First-principles data

## Mg4SnGe (R-3m), at 600 K
r2SCAN results
median MFP of heat-carrying phonons: 11 nm
median vg (heat carriers): 2.6 km/s
median phonon lifetime (heat-carrying modes): 4.2 ps

## tetragonal MnInAlS4 (I-4, #82)
r2SCAN results
total magnetic moment per atom: 0.00 μ_B/atom

## La5CoBi2 (Pbam)
r2SCAN+rVV10 results
unscreened intraband plasma energy: 1.73 eV
minimum principal-axis bare plasma energy ħω_p,min: 1.18 eV
lowest plasmon excitation energy: 10.83 eV
solar absorptance αs (opaque): 52 %
luminous transmittance of a 10 nm thick film: 31 %
width of the photon-energy range with hyperbolic dispersion: 0.00 eV

## orthorhombic Ca2ZrO4 (Pbam, #55)
r2SCAN results
energy separation ΔE to the next valence band: 0.00 eV